crystal & space group & system & theory & remark & result \\
\hline
Ge1 In1 O6 W1 & P4$_2$nm & - & r2SCAN+U & - & Pugh ratio (K/G) 2.11; longitudinal acoustic velocity 7.03 km s⁻¹; transverse elastic wave velocity v$_t$ 3.78 km s⁻¹; v$_m$ 4.23 km s⁻¹; Debye temperature θ$_D$ 565 K; minimum lattice thermal conductivity κ$_{min}$ 1.6 W/mK \\
Mg1 Mn2 O4 & Cm & - & r2SCAN+U & - & largest sphere-integrated spin magnetic moment 3.94 μB \\
monoclinic HfO$_2$ & P2$_1$/c & complex formed by Ca incorporated on the Hf sublattice and Al incorporated on the Hf sublattice & HSE06 & the host may rearrange around Al_Hf–Ca_Hf(-1) & metastable (-/2-) CTL above the VBM 2.01 eV; metastable (-/2-) CTL below the CBM 3.68 eV \\
Be8 Os3 Ta1 & P3m1 & - & r²SCAN & - & CIE 1976 lightness 77; CIELAB a* 3; CIELAB yellow-blue coordinate b* -4; CIELAB chroma 5 \\
EuSn2I6 & R-3m & - & r2SCAN+rVV10 & - & average volume per atom 41.6 Å^3/atom \\
MgBeSi2P4 & I-4 & Li on Mg's site, in the growth that favours it most & r2SCAN with HSE06 band edges & further charges may be stable & midgap formation energy 0.66 eV \\
Al3 Ni2 Y1 & P6/mmm & - & r²SCAN & - & average volume per atom 15.7 Å^3/atom \\
FeCo3 & P21/m & - & r²SCAN & - & magnetic polarization J 2.24 T; degree of spin polarisation at the Fermi energy -67 % \\